DFT results

MACE-MPA-0 (machine-learned potential) gives Pb2HfZrO6 (P4/mmm) a unit cell volume of 146.4 Å³ and a number of formula units Z of 1. B3LYP predicts that tetragonal W8Ba7NaO32 (I-4, No. 82) has a cell volume (96 atoms) of 1663 Å³ and a volume per atom of 17.32 Å³. TM gives cubic Lu3MgN (Pm-3m, No. 221) a volume of the conventional unit cell (5 atoms) of 105.3 Å³. DFT-r2SCAN predicts that Cs2PtS2 (Immm) has a unit-cell volume of 292.2 Å³ and a number of formula units Z of 2. DFT-r2SCAN gives rhombohedral BaCd2P2O8 (R-3, No. 148) a volume of the unit cell (hexagonal axes, Z = 3) of 512.9 Å³. PBEsol+D3(BJ) gives K2SBr5Cl (I4mm) a conventional cell volume of 482.1 Å³ and a number of formula units Z of 2. DFT (LDA) predicts that orthorhombic PNSe (I212121, No. 24) has a unit-cell volume of 222.2 Å³, a number of formula units Z of 4 and a volume per atom of 18.52 Å³. vdW-DF-cx gives half-Heusler BiPtLu (F-43m, No. 216) a unit cell volume (12 atoms) of 286.6 Å³. HISS gives cubic ZnRb2F6 (Fm-3m, No. 225) a cell volume (36 atoms) of 621.6 Å³. HSEsol predicts that monoclinic Ac7K4Cl25 (Pm, No. 6) has a unit cell volume (Z = 1) of 1033 Å³. DFT-r2SCAN gives PbPd2Pa2S6 (P-1) a cell volume (11 atoms) of 265.6 Å³. DFT-r2SCAN gives SrCoAgGe (P4/nmm) a unit cell volume (8 atoms) of 174.7 Å³. DFT-r2SCAN gives La8Hf15Ir16Au (P-4m2) a conventional cell volume (Z = 1) of 891.2 Å³. r²SCAN+rVV10 gives triclinic C8H24Cu5N34 (P-1, No. 2) a unit-cell volume of 710.0 Å³, a number of atoms in the cell of 71 and a volume per atom of 10.00 Å³. DFT-PBE predicts that cubic BaZrO3 (Pm-3m) has a cell volume V (Z = 1) of 75.59 Å³ and a volume per atom of 15.12 Å³. DFT-PBEsol gives orthorhombic RuSrSe3 (Imma, No. 74) a unit cell volume of 436.3 Å³, a number of formula units Z of 4 and a volume per atom of 21.82 Å³. PBE+U predicts that LiSbCr2O6 (Cmm2) has a unit cell volume (20 atoms) of 251.8 Å³. SevenNet-0+D3(BJ) (machine-learned potential) predicts that monoclinic AlNa2F5 (C2/m, No. 12) has a volume of the unit cell (Z = 2) of 198.7 Å³. DFT-r2SCAN predicts that cubic Al3BN4 (P-43m, No. 215) has a unit cell volume of 73.69 Å³ and a number of atoms in the cell of 8. PET-OMat-S (machine-learned potential) gives cubic tetramanganese nitride (Pm-3m, No. 221) a unit cell volume of 52.61 Å³ and a number of atoms in the cell of 5. AM05 predicts that ε-dititanium nitride has a unit cell volume (Z = 2) of 72.21 Å³. DFT (LDA) predicts that cubic Li2RbSb (Fm-3m, No. 225) has a volume of the conventional unit cell (16 atoms) of 371.7 Å³ and a volume per atom of 23.23 Å³. DFT-PBEsol predicts that monoclinic PbSn2Sr3Ba3Ge3 (C2, No. 5) has a volume of the unit cell of 798.6 Å³ and a number of atoms in the cell of 24. r²SCAN+U gives trigonal VPuNaF6 (P-31c, No. 163) a unit cell volume of 265.9 Å³, a number of formula units Z of 2 and a volume per atom of 14.77 Å³.